DFT results

Formula; Symmetry; Case; Method; Remark; Result
SnZnSe2; P6_3mc; at the lattice parameters of SnZnS2; rVV10; -; DOS within ~0.2 eV of E_F 0.059 states/eV per atom
SrAg2Zn; R3m; (11-20) face, slab thickness = 4.5 Å; HSE06 hybrid DFT; -; DOS within ~0.2 eV of E_F 0.279 states/eV per atom
CaPtAs; P-6m2; on the lattice of LaPtAs; HSEsol; -; "DOS within ~0.2 eV of E_F 0.391 states/eV per atom; Fermi-surface average of v_F 6.880 10⁵ m/s"
MgHfZn; P4/nmm; -; r2SCAN+SOC; -; DOS within ~0.2 eV of E_F 0.522 states/eV per atom
Nb3Pd2; I4/mmm; (1 0 1) face, slab thickness = 5.5 Å; r2SCAN+SOC; -; DOS within ~0.2 eV of E_F 0.996 states/eV per atom
Ta2Ru5Co; P4/mmm; -1.5% equibiaxial strain in (100); BEEF-vdW; -; DOS within ~0.2 eV of E_F 1.152 states/eV per atom
GdMnRuGe2; I-4m2; +1% equibiaxial strain in (001); r2SCAN meta-GGA; -; "DOS within ~0.2 eV of E_F 0.280 states/eV per atom; spin polarization ratio near the Fermi energy -36.64 %; maximum site-projected spin moment 6.886 μB"
YPdP; P-6m2; -; LAK; -; "DOS within ~0.2 eV of E_F 0.332 states/eV per atom; Fermi-surface average of v_F 4.476 10⁵ m/s"
Ti2Nb5; R-3m; -; HSE06 hybrid DFT; -; DOS within ~0.2 eV of E_F 1.024 states/eV per atom
Sr6Pt2Au; P-31m; (11-20) face, slab thickness = 7.4 Å; r2SCAN+SOC; -; DOS within ~0.2 eV of E_F 0.628 states/eV per atom
Zn2SnC2; Imm2; -; DFT-LDA; -; DOS within ~0.2 eV of E_F 0.291 states/eV per atom
Ta2CrMn; Fm-3m; -; r2SCAN+SOC; -; DOS within ~0.2 eV of E_F 0.759 states/eV per atom
La2Cu; P-3m1; -; DFT (PBEsol); -; "DOS within ~0.2 eV of E_F 0.934 states/eV per atom; G_H 12.47 GPa; E_Hill 33.11 GPa; C11 49.86 GPa; C12 19.44 GPa; C13 21.78 GPa"
MnP-type VS; -; [001]–[100] shear strain: +2.25%; HISS; -; "DOS within ~0.2 eV of E_F 0.322 states/eV per atom; total energy per atom referenced to zero strain 1.951 meV atom⁻¹; σ_shear 2.123 GPa"
In2SbSe; R-3m; -; r2SCAN meta-GGA; -; "DOS within ~0.2 eV of E_F 0.321 states/eV per atom; Fermi-surface average of v_F 9.246 10⁵ m/s"
MgNi4Ga3; R-3m; -; r2SCAN meta-GGA; -; DOS within ~0.2 eV of E_F 0.426 states/eV per atom
TiMo2Al; Ama2; -; WC; -; DOS within ~0.2 eV of E_F 1.092 states/eV per atom
NiCu2; I4/mmm; at the lattice parameters of NiAu2; DFT (PBEsol); doubtful: the average over energy may be far from the value at the Fermi level itself, and can even change the other way; "DOS within ~0.2 eV of E_F 1.007 states/eV per atom; Fermi-surface average of v_F 2.946 10⁵ m/s"
GdRuGe2; P2_1/m; -; r2SCAN meta-GGA; -; "DOS within ~0.2 eV of E_F 0.331 states/eV per atom; spin polarization ratio near the Fermi energy -6.37 %; maximum site-projected spin moment 6.822 μB"
Si4CGe3; P3m1; -; MS1; -; DOS within ~0.2 eV of E_F 0.077 states/eV per atom
VNiGa; I4mm; -; DFT (PBEsol); -; "DOS within ~0.2 eV of E_F 0.690 states/eV per atom; Fermi-surface average of v_F 2.812 10⁵ m/s; G_H 80.80 GPa; E_Hill 212.0 GPa; C11 267.8 GPa; C12 128.0 GPa"
Cs3OsS4; I4/mmm; -; DFT-LDA; -; "DOS within ~0.2 eV of E_F 0.896 states/eV per atom; maximum site-projected spin moment 0.000 μB"
Pd7Pb; Fm-3m; on the lattice of Ag7Pb; DFT-LDA; -; "DOS within ~0.2 eV of E_F 1.491 states/eV per atom; G_H 23.18 GPa; E_Hill 63.92 GPa; C11 106.9 GPa; C12 78.54 GPa; C44 32.18 GPa"
ZrRu2Sn; Fm-3m; -; r2SCAN meta-GGA; -; "DOS within ~0.2 eV of E_F 0.086 states/eV per atom; G_H 114.5 GPa; E_Hill 290.5 GPa; C11 364.5 GPa; C12 131.8 GPa; C44 113.3 GPa"